Simulation summary

DFT-HSE06 gives CeNa2CsBr6 in No. 146 a calculated lowest direct bandgap of 4.83 eV. DFT-r2SCAN predicts that NbS (0001) in No. 187 (a half layer of S termination above Nb) has a workfunction of 5.15 eV.